Compound & Symmetry & Theory & Result \\
\hline
NaLiAl2Se4 & I-4 & HSEsol & unit-cell volume 392.8 Å³; number of atoms in the cell 16; volume per atom 24.55 Å³ \\
Li3AlF6 & R-3 & r2SCAN & unit-cell volume (hexagonal axes) 283.5 Å³; number of atoms in the cell 30 \\
CdAlGaTe4 & I-4, no. 82 & LDA & unit-cell volume 432.8 Å³; number of formula units Z 2 \\
SrBi2TiO6 & R3 & MACE-MPA-0 (machine-learned potential) & unit-cell volume (hexagonal axes, 30 atoms) 465.3 Å³ \\
ZrSi4C5 & I-4, no. 82 & r2SCAN & unit-cell volume 228.0 Å³; number of formula units Z 2 \\
TiNbRu2 & C2/m & GAM & unit-cell volume (Z = 2) 122.2 Å³; volume per atom 15.28 Å³ \\
SnTiO4 & I41/amd, no. 141 & BLYP & unit-cell volume (24 atoms) 313.8 Å³ \\
MoGeSi & P-62m, no. 189 & PET-OMat-S (machine-learned potential) & unit-cell volume 137.7 Å³; number of formula units Z 3 \\
CuAg3 & Pm-3m, no. 221 & r2SCAN & unit-cell volume (4 atoms) 63.50 Å³ \\
YMo15C8 & P1 & r2SCAN & unit-cell volume (Z = 1) 307.0 Å³ \\
MgZn2Cd3O6 & P3m1 & MACE-MPA-0 (machine-learned potential) & unit-cell volume (Z = 1) 174.8 Å³ \\
Ag6SiMoO8 & R3, no. 146 & PBE & unit-cell volume (hexagonal axes, 48 atoms) 759.0 Å³; volume per atom 15.81 Å³ \\
cubic Laves phase ZrFe2 & - & PBEsol & unit-cell volume 331.5 Å³; number of atoms in the cell 24 \\
Zr3VN4 & Pmm2 & r2SCAN & unit-cell volume (8 atoms) 89.78 Å³; volume per atom 11.22 Å³ \\
Mg2Ir3Sb & P-3m1, no. 164 & PBEsol & unit-cell volume (Z = 1) 91.65 Å³; volume per atom 15.28 Å³ \\
BaSr2S3 & C2/m, no. 12 & PBEsol & unit-cell volume 680.2 Å³; number of formula units Z 4 \\
Co2HfSi2 & I4/mmm & AM05 & unit-cell volume 129.1 Å³; number of atoms in the cell 10 \\
CoGaNbS4 & Pm, no. 6 & r2SCAN+rVV10 & unit-cell volume 267.4 Å³; number of atoms in the cell 14 \\
CaRh2GeP & I4mm & optB88-vdW & unit-cell volume 170.9 Å³; number of atoms in the cell 10; volume per atom 17.09 Å³ \\
Y3Ru2Ga & P4/mmm & r2SCAN & unit-cell volume (6 atoms) 124.1 Å³ \\
Hf2PtNiGe2 & P-4m2, no. 115 & r2SCAN & unit-cell volume (6 atoms) 106.7 Å³; volume per atom 17.78 Å³ \\
SnGe & P3m1 & PBEsol & unit-cell volume (6 atoms) 172.9 Å³; volume per atom 28.81 Å³ \\
cubic Laves phase YAl2 & - & MACE-MPA-0 (machine-learned potential) & unit-cell volume 488.9 Å³; number of formula units Z 8 \\
K2ThSe3 & C2/m, no. 12 & r2SCAN & unit-cell volume 780.0 Å³; number of formula units Z 4 \\
ordered AgBr0.5Cl0.5 & P4/mmm, no. 123 & PET-OMAD-S+D3(BJ) (machine-learned potential) & unit-cell volume (4 atoms) 82.61 Å³ \\
YPd5As & P4/mmm, no. 123 & r2SCAN & unit-cell volume 118.3 Å³; number of atoms in the cell 7 \\
Ba6SbS2Br3 & C2/m, no. 12 & r2SCAN+rVV10 & unit-cell volume (24 atoms) 865.4 Å³ \\
KSnAs & P63mc, no. 186 & r2SCAN & unit-cell volume (Z = 2) 190.0 Å³; volume per atom 31.66 Å³ \\
Mn3Ir & I4/mmm, no. 139 & MACE-MPA-0 (machine-learned potential) & unit-cell volume 195.6 Å³; number of formula units Z 4; volume per atom 12.23 Å³ \\
orthorhombic CsPbCl3 & Pnma, no. 62 & r2SCAN+rVV10 & unit-cell volume (20 atoms) 691.4 Å³ \\
LaO & Fddd, no. 70 & LDA & unit-cell volume (32 atoms) 770.7 Å³ \\
CaCl2-type CaBr2 & Pnnm, no. 58 & r2SCAN & unit-cell volume 198.5 Å³; number of formula units Z 2 \\